First-principles data

MgAl$_{2}$GeN$_{4}$ (space group I-42m, #121) by a thermal average over PBEsol's bands (fitted to HSE06's, with spin-orbit coupling) → electron conductivity mass m*$_{c}$ from the HSE06 band structure 0.398 m_e
Cs$_{2}$MgI$_{4}$ (space group I4/mmm, #139) by DFT (PBEsol) → cell volume per atom 44.7 A^3/atom
YPtZnGe$_{2}$ (space group I-4m2, #119) by DFT (r2SCAN) → ε$_{2}$^inter(3 eV) 15, ε$_{2}$^inter(5 eV) 8.6
SmBr$_{3}$ (space group Cmcm, #63) by r²SCAN+rVV10 → elastic modulus c$_{44}$ 7.4 GPa, elastic modulus c$_{55}$ 26.3 GPa, elastic modulus c$_{66}$ 11.8 GPa
InSnF5 (space group Immm), +1.5% biaxial strain in the (001) plane by BEEF-vdW → cell volume per atom 22.7 A^3/atom
K$_{3}$TaSeTe$_{3}$ (space group R3m, #160) by AM05 → hole conductivity effective mass (directional harmonic mean) 0.719 m_e
Ba$_{3}$SmInS$_{6}$ (space group R-3c, #167), at 300 K by r²SCAN+rVV10 → upper cut-off frequency enclosing 50% of the integrated spectral thermal conductivity κ(ω) for 100 nm grains 47 cm^-1, upper cut-off frequency enclosing 90% of the integrated spectral thermal conductivity κ(ω) for 100 nm grains 160 cm^-1
orthorhombic Cu2GeSe3 (space group Imm2), (010) surface, 17.5 Å film by DFT (PBEsol) → vacuum work function 4.79 eV
MgAsSe$_{3}$ bilayer by r²SCAN+rVV10 (remark: this method failed a lab check: work of separation) → separation energy per unit area 0.247 J/m²
TaCu$_{3}$ (space group Fm-3m, #225) by PET-OMAD-S (machine-learned potential) → cell volume per atom 12.9 A^3/atom
a-WTeO$_{x}$ (W:Te = 13:87) by DFT (r2SCAN) (remark: a learned potential made the glass) → ε$_{s}$ 28.5
Sc2BiS (space group R-3m) by DFT (r2SCAN) → electronic density of states at the Fermi level N(E$_{F}$) 0.52 per eV per atom
LaY$_{3}$ (space group P6$_{3}$/mmc, #194) by DFT (r2SCAN) → spectral reflectance R(λ) at 450 nm 58 %, spectral reflectance R(λ) at 550 nm 56 %, spectral reflectance R(λ) at 633 nm 55 %, spectral reflectance R(λ) at 650 nm 54 %
CaPd$_{7}$ (space group Fm-3m, #225) by DFT (r2SCAN) → computed E$_{g}$ 0.00 eV
CuSnAsS$_{4}$ (space group Imma, #74) by r²SCAN+SOC (remark: The undoped crystal's own electrons and holes change the coefficient by 10 μV/K or more up to 10¹⁸ per cm³ at 300 K, up to 10¹⁹ at 600 K and up to 10²⁰ at 900 K, and the second set's often at heavier doping and lower temperature too. Those values, of which some even have their sign reversed, hang on the gap, and on giving electrons and holes the same relaxation time. r2SCAN usually makes a gap too narrow. HSE06 gives these bands a gap of 0.66 eV) → Seebeck coefficient α at room temperature without doping -165 uV/K, Seebeck coefficient α at 600 K without doping -93 uV/K, Seebeck coefficient α at 900 K without doping -90 uV/K
InAl3P2Sb2 (space group Cm) by DFT (PBEsol) → cell volume per atom 25.6 A^3/atom
Ag$_{2}$TeBr$_{6}$ (space group R-3, #148) by r²SCAN shifted to the HSE06 gap+SOC → computed E$_{onset}$ − E$_{g}$ 0.12 eV, photon energy hν at the 10 per micron onset of direct absorption 2.73 eV, direct-transition absorption coefficient α(589 nm) 0.00 per μm, theoretical maximum power conversion efficiency of a 0.5 μm thick solar cell from direct absorption 8.6 %
La$_{2}$(CN$_{2}$)NCl (space group Cmmm, #65), at 300 K by DFT (r2SCAN) → lattice heat conductivity 3.7 W/mK, κ$_{lat}$ without phonon-isotope scattering 3.7 W/mK, lattice contribution to the thermal conductivity with 100 nm grains 2.8 W/mK, lattice thermal diffusivity 2.1 mm²/s, volumetric specific heat at constant volume 1.76 MJ/(m³ K), heat-capacity-weighted relative anharmonic linewidth (% of phonon frequency) 2.1
Na$_{2}$SrTa$_{2}$O$_{7}$ (space group I4/mmm, #139) by DFT (r2SCAN) → conduction-band effective mass parallel to the ab plane 0.31 m_e
NiPt$_{2}$Bi$_{3}$ (space group P6$_{3}$/mmc, #194) by DFT (r2SCAN) → total magnetic moment per atom 0.00 Bohr magnetons per atom
Y$_{2}$CuZn$_{5}$ (space group Cmcm, #63) by DFT (r2SCAN) → ε$_{2}$^inter(3 eV) 8.3, ε$_{2}$^inter(5 eV) 7.1
CsRbNaYCl6 (space group F-43m) by DFT (r2SCAN) → CBM effective mass 1.51 m_e
GaNbO$_{4}$ (space group P2/c, #13) by DFT (r2SCAN) → Hill-averaged shear modulus G$_{H}$ 83.58 GPa, Hill-averaged Young's modulus 222.1 GPa, ν (Hill average) 0.329, longitudinal sound velocity v$_{l}$ (polycrystalline) 7.453 km s⁻¹, polycrystalline transverse sound velocity 3.765 km s⁻¹
CdSiAsP (space group Cc) by DFT (r2SCAN) → rigidity modulus 38 GPa, tensile modulus 98 GPa